Task: estimate the r2SCAN result for BaMg2Te3 (C2/m).
Answer: unit cell volume (24 atoms) 919.7 Å³